DFT results

When AlZnNi2 (P4/mmm, #123) is calculated with r2SCAN, the 450 nm reflectance is 40 %, the 550 nm reflectance is 49 %, the 633 nm reflectance is 55 % and the 650 nm reflectance is 57 %.
When SrPd3Bi3 (P63/m) is calculated with r2SCAN+rVV10, the 450 nm reflectance is 46 %, the 550 nm reflectance is 51 %, the 633 nm reflectance is 54 % and the 650 nm reflectance is 54 %.
We ran r2SCAN on Mn2Rh (Cmcm) and found that its 450 nm reflectance is 58 %, its 550 nm reflectance is 58 %, its 633 nm reflectance is 60 % and its 650 nm reflectance is 60 %.
We ran r2SCAN on Hf2AgIn (P4/mmm) and found that its 450 nm reflectance is 43 %, its 550 nm reflectance is 46 %, its 633 nm reflectance is 56 % and its 650 nm reflectance is 58 %.
When InLa3 (P63/mmc, #194) is calculated with r2SCAN, the 450 nm reflectance is 58 %, the 550 nm reflectance is 63 %, the 633 nm reflectance is 65 % and the 650 nm reflectance is 65 %.
When BaAu2Sn (R-3m) is calculated with r2SCAN, the 450 nm reflectance is 37 %, the 550 nm reflectance is 54 %, the 633 nm reflectance is 65 % and the 650 nm reflectance is 65 %.
We ran r2SCAN on Ga4Cu5Ba2 (Fmmm, #69) and found that its 450 nm reflectance is 52 %, its 550 nm reflectance is 56 %, its 633 nm reflectance is 59 % and its 650 nm reflectance is 60 %.
When Al3Ag7Ca2 (P2/m, #10) is calculated with r2SCAN, the 450 nm reflectance is 49 %, the 550 nm reflectance is 68 %, the 633 nm reflectance is 73 % and the 650 nm reflectance is 74 %.
We ran r2SCAN on NbTiHf (C2/m, #12) and found that its 450 nm reflectance is 53 %, its 550 nm reflectance is 53 %, its 633 nm reflectance is 54 % and its 650 nm reflectance is 54 %.
When TiNbSb (Pnma) is calculated with r2SCAN, the 450 nm reflectance is 51 %, the 550 nm reflectance is 53 %, the 633 nm reflectance is 55 % and the 650 nm reflectance is 56 %.
When Zn3Cu2La2 (C2/m, #12) is calculated with r2SCAN, the 450 nm reflectance is 63 %, the 550 nm reflectance is 66 %, the 633 nm reflectance is 64 % and the 650 nm reflectance is 65 %.
When Ir6WNb (P4/mmm, #123) is calculated with r2SCAN, the 450 nm reflectance is 65 %, the 550 nm reflectance is 64 %, the 633 nm reflectance is 62 % and the 650 nm reflectance is 61 %.
When Sn3Pt4SrBa2 (P-4m2, #115) is calculated with r2SCAN, the 450 nm reflectance is 38 %, the 550 nm reflectance is 43 %, the 633 nm reflectance is 58 % and the 650 nm reflectance is 58 %.
We ran r2SCAN on In3La7N2 (Cmmm, #65) and found that its 450 nm reflectance is 47 %, its 550 nm reflectance is 56 %, its 633 nm reflectance is 59 % and its 650 nm reflectance is 59 %.
When Ga6La5Ca (Cmmm, #65) is calculated with r2SCAN, the 450 nm reflectance is 63 %, the 550 nm reflectance is 67 %, the 633 nm reflectance is 64 % and the 650 nm reflectance is 63 %.
When InSc2Ge (P21/m, #11) is calculated with r2SCAN, the 450 nm reflectance is 44 %, the 550 nm reflectance is 47 %, the 633 nm reflectance is 46 % and the 650 nm reflectance is 45 %.
We ran r2SCAN on Mg6Cu2Zn (Immm) and found that its 450 nm reflectance is 84 %, its 550 nm reflectance is 85 %, its 633 nm reflectance is 85 % and its 650 nm reflectance is 85 %.
When Ga7PdCa2 (P-4m2, #115) is calculated with r2SCAN, the 450 nm reflectance is 60 %, the 550 nm reflectance is 58 %, the 633 nm reflectance is 60 % and the 650 nm reflectance is 60 %.
We ran r2SCAN on AlRhY4 (F-43m, #216) and found that its 450 nm reflectance is 56 %, its 550 nm reflectance is 53 %, its 633 nm reflectance is 47 % and its 650 nm reflectance is 48 %.
We ran r2SCAN+rVV10 on GaY4Te3 (Cmmm, #65) and found that its 450 nm reflectance is 28 %, its 550 nm reflectance is 29 %, its 633 nm reflectance is 32 % and its 650 nm reflectance is 34 %.
We ran r2SCAN on SnNi4Sr2Ge3 (P-4m2, #115) and found that its 450 nm reflectance is 39 %, its 550 nm reflectance is 52 %, its 633 nm reflectance is 60 % and its 650 nm reflectance is 61 %.
We ran r2SCAN on Al2Zn10Y (Fmmm, #69) and found that its 450 nm reflectance is 73 %, its 550 nm reflectance is 72 %, its 633 nm reflectance is 70 % and its 650 nm reflectance is 69 %.
We ran r2SCAN on In5IrTh (P4/mmm, #123) and found that its 450 nm reflectance is 54 %, its 550 nm reflectance is 53 %, its 633 nm reflectance is 56 % and its 650 nm reflectance is 55 %.
When Ga5YLa4 (P4/mmm, #123) is calculated with r2SCAN, the 450 nm reflectance is 64 %, the 550 nm reflectance is 62 %, the 633 nm reflectance is 62 % and the 650 nm reflectance is 63 %.
When Ru5Zr2GeSi2 (P4/mbm, #127) is calculated with r2SCAN, the 450 nm reflectance is 50 %, the 550 nm reflectance is 46 %, the 633 nm reflectance is 51 % and the 650 nm reflectance is 52 %.
When NaCl-type cerium arsenide is calculated with r2SCAN+rVV10, the 450 nm reflectance is 37 %, the 550 nm reflectance is 37 %, the 633 nm reflectance is 37 % and the 650 nm reflectance is 36 %.
When AlMn3Zr2 (P63/mmc, #194) is calculated with r2SCAN, the 450 nm reflectance is 53 %, the 550 nm reflectance is 55 %, the 633 nm reflectance is 58 % and the 650 nm reflectance is 59 %.
We ran r2SCAN on Ni3GeS (Pmc21, #26) and found that its 450 nm reflectance is 52 %, its 550 nm reflectance is 54 %, its 633 nm reflectance is 54 % and its 650 nm reflectance is 54 %.
We ran r2SCAN on Ga9Pd2Y3 (Immm, #71) and found that its 450 nm reflectance is 58 %, its 550 nm reflectance is 61 %, its 633 nm reflectance is 63 % and its 650 nm reflectance is 63 %.
When Zn16AuSc2 (R3m, #160) is calculated with r2SCAN, the 450 nm reflectance is 60 %, the 550 nm reflectance is 56 %, the 633 nm reflectance is 54 % and the 650 nm reflectance is 55 %.
We ran r2SCAN on Pd9La2Sr (R-3m, #166) and found that its 450 nm reflectance is 50 %, its 550 nm reflectance is 53 %, its 633 nm reflectance is 58 % and its 650 nm reflectance is 59 %.
When GaAu4 (Cmmm, #65) is calculated with r2SCAN, the 450 nm reflectance is 60 %, the 550 nm reflectance is 78 %, the 633 nm reflectance is 83 % and the 650 nm reflectance is 84 %.